Computed values

rhombohedral Sn3In3Sr2BaH3 in R3, No. 146 by DFT (r2SCAN) -> cell volume (hexagonal axes, 36 atoms) 918.4 Å³, volume per atom 25.51 Å³
AgCd2InSe4 in I-42m by hybrid DFT (HSE06) -> cell volume (16 atoms) 458.8 Å³
monoclinic TiCa2O4 in P21/c, No. 14 by DFT (r2SCAN) -> cell volume (28 atoms) 378.3 Å³
monoclinic Ti4GeSi3 in P21/m, No. 11 by DFT (r2SCAN) -> cell volume 240.5 Å³, number of formula units Z 2
Hg5Se4Te in R3m by Stillinger-Weber (force field) -> cell volume (hexagonal axes) 875.8 Å³, number of atoms in the cell 30
monoclinic NaHHf2O5 in Cm, No. 8 by SevenNet-0 (machine-learned potential) -> cell volume (18 atoms) 231.7 Å³
rhombohedral MnNiTl2O6 in R3, No. 146 by r2SCAN+U -> cell volume (hexagonal axes) 335.4 Å³, number of atoms in the cell 30, volume per atom 11.18 Å³
trigonal lithium metaborate (LiBO2) in P3m1, No. 156 by DFT (LDA) -> cell volume 28.56 Å³, number of formula units Z 1